formula, symmetry, method, κ_C/(κ_P + κ_C) at T = 300 K (r2SCAN+U phonon BTE) [%], average frequency-normalised phonon broadening at 300 K at the r2SCAN+U level [%]
Co3(P2O7)2, P21/c, Boltzmann equation in r2SCAN+U, 25.86, 3.2